| compound | space group | functional | Ge 4s electron count per atom (filled states) | barycentre of the filled part of the Ge 4s band referenced to the valence band edge E_v [eV] | Ge 4p electron count per atom (filled states) | Cl 3p electron count per atom (filled states) | barycentre of the filled part of the Cl 3p band referenced to the valence band edge E_v [eV] |
|---|---|---|---|---|---|---|---|
| NaLiGe2Cl6 | R3 | r2SCAN+rVV10 | 1.9 | -5.33 | 1.6 | 5.5 | -2.33 |